BiBaLi2P (#107) by PBEsol => unit-cell volume 236.7 Å³, number of formula units Z 2
CsRbIn2S4 (C2/c) by r2SCAN => unit-cell volume 2012 Å³, number of atoms in the cell 64
Ta52GaSe27 (#1) by r2SCAN+D4 => unit-cell volume (Z = 1) 1618 Å³
SnHf3N (#63) by PBEsol => unit-cell volume (Z = 4) 344.2 Å³, volume per atom 17.21 Å³
SnHg2SiSb4 (#82) by SevenNet-0 (machine-learned potential) => unit-cell volume 546.0 Å³, number of formula units Z 2
MnFe3 (C2/m) by MACE-MPA-0 (machine-learned potential) (remark: doubtful) => unit-cell volume 85.04 Å³, number of formula units Z 2, volume per atom 10.63 Å³
OsSc2Ca3 (#123) by r2SCAN => unit-cell volume 171.6 Å³, number of formula units Z 1
ZrHfN2 (#187) by PBEsol => unit-cell volume 46.35 Å³, number of formula units Z 1
AlSnLuC2 (#115) by PET-OMAD-S (machine-learned potential) => unit-cell volume 85.01 Å³, number of atoms in the cell 5
L12 Cu3Au (Pm-3m) by PET-OMat-S (machine-learned potential) => unit-cell volume (4 atoms) 53.53 Å³, volume per atom 13.38 Å³
ZnNiY2Si2 (#25) by HSE06 => unit-cell volume 114.0 Å³, number of formula units Z 1
ZnInScSe3 (#63) by PET-OMAD-S (machine-learned potential) => unit-cell volume (Z = 4) 563.7 Å³, volume per atom 23.49 Å³
HfTiZr2S2Se6 (P1) by r2SCAN+D3(BJ) => unit-cell volume 286.5 Å³, number of formula units Z 1
CuRh2Nb (#225) by r2SCAN => unit-cell volume 227.2 Å³, number of atoms in the cell 16
SnInSc6C2 (#225) by PET-OMAD-S (machine-learned potential) => unit-cell volume 724.4 Å³, number of atoms in the cell 40, volume per atom 18.11 Å³
Cu8Si (#139) by r2SCAN => unit-cell volume 207.2 Å³, number of formula units Z 2
YGaSe3 (R3m) by r2SCAN+D3(BJ) => unit-cell volume (hexagonal axes, Z = 3) 394.2 Å³
NbTaC2 (#194) by r2SCAN => unit-cell volume (16 atoms) 178.7 Å³, volume per atom 11.17 Å³
Ru2AlTi (#123) by PBEsol => unit-cell volume 54.67 Å³, number of atoms in the cell 4, volume per atom 13.67 Å³
BAs (#194) by LDA => unit-cell volume 70.22 Å³, number of formula units Z 2
LaO (Fm-3m) by PBE => unit-cell volume 138.0 Å³, number of formula units Z 4
In5CoSm (#123) by r2SCAN => unit-cell volume 156.8 Å³, number of formula units Z 1
MoTiS3 (#11) by MACE-MPA-0 (machine-learned potential) => unit-cell volume 169.8 Å³, number of atoms in the cell 10
NbNS4 (#2) by r2SCAN+rVV10 => unit-cell volume (Z = 2) 269.5 Å³
Au3CsS2 (#166) by r2SCAN => unit-cell volume (hexagonal axes, Z = 3) 659.7 Å³, volume per atom 36.65 Å³
PdCeGe (#62) by r2SCAN => unit-cell volume (12 atoms) 251.9 Å³
Sn4SrBa3O12 (#229) by SevenNet-l3i5 (machine-learned potential) => unit-cell volume (40 atoms) 579.5 Å³
CuIr4Ca2Ge3 (#115) by r2SCAN => unit-cell volume 176.1 Å³, number of atoms in the cell 10, volume per atom 17.61 Å³
Pd2CoSc4 (#166) by r2SCAN => unit-cell volume (hexagonal axes, 21 atoms) 402.1 Å³
Al2Cu5 (#166) by PBEsol => unit-cell volume (hexagonal axes) 260.4 Å³, number of atoms in the cell 21
AlGa2InS6 (#146) by SevenNet-l3i5 (machine-learned potential) => unit-cell volume (hexagonal axes) 583.8 Å³, number of formula units Z 3
Cd4PbTe5 (#44) by GAM => unit-cell volume 820.7 Å³, number of atoms in the cell 20